Simulation summary

HfV15O40 (I4) by r2SCAN+U => volume of the conventional unit cell 1409 Å³, number of formula units Z 2, volume per atom 12.58 Å³
RbCuCoTe2 (I-4m2) by r2SCAN => volume of the conventional unit cell 278.3 Å³, number of formula units Z 2, volume per atom 27.83 Å³
LiVN2 (Pna2_1) by r2SCAN => volume of the conventional unit cell 179.2 Å³, number of atoms in the cell 16, volume per atom 11.20 Å³
ScPt2Cu (I4/mmm) by SevenNet-0 (machine-learned potential) => volume of the conventional unit cell (8 atoms) 123.9 Å³, volume per atom 15.49 Å³
HfZrSe4 (Pc) by PBEsol => volume of the conventional unit cell 267.4 Å³, number of atoms in the cell 12
CaPbZrTiO6 (P4mm) by MACE-MPA-0 (machine-learned potential) => volume of the conventional unit cell 137.9 Å³, number of atoms in the cell 10, volume per atom 13.79 Å³
Ba2PdH4 (Pnma) by r2SCANh => volume of the conventional unit cell (Z = 4) 472.1 Å³
Pb2GeSi (C2/m) by vdW-DF-cx => volume of the conventional unit cell 499.7 Å³, number of atoms in the cell 16
Ti3MoSi4 (Pm) by r2SCAN => volume of the conventional unit cell 116.1 Å³, number of atoms in the cell 8, volume per atom 14.52 Å³
C22H18Cl4O4 (C2/m) by r2SCAN+rVV10 => volume of the conventional unit cell 988.8 Å³, number of formula units Z 2
K24Ag7InF48 (P-1) by r2SCAN => volume of the conventional unit cell 1323 Å³, number of formula units Z 1
demartinite (K2SiF6) by r2SCAN => volume of the conventional unit cell 247.9 Å³, number of formula units Z 2
MgCdS2 (I-42d) by r2SCAN => volume of the conventional unit cell 383.2 Å³, number of atoms in the cell 16
YScAl2N4 (Pmm2) by SevenNet-l3i5 (machine-learned potential) => volume of the conventional unit cell 87.43 Å³, number of atoms in the cell 8
MnZnB (Cmmm) by MACE-MPA-0 (machine-learned potential) => volume of the conventional unit cell (Z = 4) 134.6 Å³
Ru2ZnGe (P4/mmm) by r2SCAN => volume of the conventional unit cell 54.05 Å³, number of formula units Z 1, volume per atom 13.51 Å³
MgGa5 (P-62m) by PBEsol => volume of the conventional unit cell (6 atoms) 108.6 Å³, volume per atom 18.10 Å³
CsVOF3 (Pbam) by PBE+U => volume of the conventional unit cell (24 atoms) 448.6 Å³
Ba2YTi3O8 (P4/mmm) by MACE-MPA-0 (machine-learned potential) => volume of the conventional unit cell 185.8 Å³, number of atoms in the cell 14
La2PtCu5 (Cmcm) by r2SCAN => volume of the conventional unit cell (32 atoms) 588.2 Å³
MoN (P63mc) by PBEsol => volume of the conventional unit cell (4 atoms) 45.99 Å³
Cs2Zn3SnAs4 (C222) by r2SCAN+rVV10 => volume of the conventional unit cell 532.8 Å³, number of formula units Z 2
TaMoCrC (P2_1/c) by r2SCAN => volume of the conventional unit cell 200.3 Å³, number of formula units Z 4, volume per atom 12.52 Å³
Ta6Mo5Co (Immm) by MACE-MPA-0 (machine-learned potential) => volume of the conventional unit cell (Z = 2) 396.0 Å³
BaPdZn2 (R3m) by r2SCAN => volume of the conventional unit cell (hexagonal axes) 291.9 Å³, number of atoms in the cell 12, volume per atom 24.32 Å³
Sr2Ag8ZnHg (P-6m2) by HSE06 => volume of the conventional unit cell 268.7 Å³, number of formula units Z 1
Nb3Ge5 (P-4n2) by r2SCAN => volume of the conventional unit cell 566.1 Å³, number of atoms in the cell 32, volume per atom 17.69 Å³
GaAl3Sb3As (Pmm2) by vdW-DF3-opt1 => volume of the conventional unit cell 220.3 Å³, number of atoms in the cell 8
Cu2Fe3CrO8 (P222_1) by r2SCAN => volume of the conventional unit cell 289.5 Å³, number of formula units Z 2, volume per atom 10.34 Å³
Cs2CeCl6 (P-3m1) by r2SCAN+rVV10 => volume of the conventional unit cell (9 atoms) 285.4 Å³
monoclinic Gd2O3 (C2/m) by r2SCAN => volume of the conventional unit cell (30 atoms) 433.8 Å³, volume per atom 14.46 Å³
LaTaO4 (Pbca) by r2SCAN => volume of the conventional unit cell (Z = 8) 665.1 Å³